Computed values

We ran r²SCAN on iron gallium silicide (Fe5Ga2Si) (space group I4/mmm) and found that its conventional cell volume is 195.7 Å³, its number of atoms in the cell is 16 and its volume per atom is 12.23 Å³.
We ran HSE06+D3(BJ) on C2H3AuClN (space group P21/m) and found that its conventional cell volume is 227.5 Å³ and its number of atoms in the cell is 16.
We ran r²SCAN on NaPt intermetallic (space group P63/mmc) and found that its conventional cell volume (Z = 6) is 229.0 Å³.
When TiAuCuZn (space group F-43m) is calculated with DFT-LDA, the conventional cell volume is 224.1 Å³, the number of formula units Z is 4 and the volume per atom is 14.00 Å³.
When ordered AlAs0.5Sb0.5 (space group R3m) is calculated with GGA-PBEsol, the conventional cell volume (hexagonal axes) is 312.5 Å³ and the number of atoms in the cell is 12.
When AlSn16B7F56 (space group Cm) is calculated with r2SCAN+rVV10, the conventional cell volume (Z = 2) is 2440 Å³ and the volume per atom is 15.25 Å³.
We ran PET-MAD-S 1.6 (machine-learned potential) on Al2PBi (space group R3m) and found that its conventional cell volume (hexagonal axes, Z = 3) is 311.3 Å³.
When IrGa (space group R-3m) is calculated with PET-MAD-S 1.6 (machine-learned potential), the conventional cell volume (hexagonal axes, Z = 3) is 85.65 Å³.
When Sc2SiO (space group R-3m) is calculated with GGA-PBEsol, the conventional cell volume (hexagonal axes) is 172.4 Å³, the number of atoms in the cell is 12 and the volume per atom is 14.36 Å³.
We ran r²SCAN on ordered Al0.7In0.1Ga0.2As0.4Sb0.6 (space group Pm) and found that its conventional cell volume (20 atoms) is 543.9 Å³.
When MgAg2SiTe4 (space group I-4) is calculated with r2SCAN+rVV10, the conventional cell volume is 491.8 Å³ and the number of atoms in the cell is 16.
We ran GGA-PBE on potassium lead tin bromide (K2PbSnBr6) (space group P4/mmm) and found that its conventional cell volume (10 atoms) is 415.8 Å³.
We ran r²SCAN on Nb2CuZn3Ga2 intermetallic (space group Fmmm) and found that its conventional cell volume (Z = 4) is 471.4 Å³ and its volume per atom is 14.73 Å³.
We ran SevenNet-l3i5+D3(BJ) (machine-learned potential) on tetragonal ZrSrO3 (space group I4/mcm) and found that its conventional cell volume (20 atoms) is 282.5 Å³ and its volume per atom is 14.13 Å³.
When Fe3TaSe5 (space group Pc) is calculated with r2SCAN+rVV10, the conventional cell volume (Z = 2) is 426.1 Å³.
We ran GGA-PBEsol on K3TeF (space group R-3m) and found that its conventional cell volume (hexagonal axes) is 425.2 Å³ and its number of atoms in the cell is 15.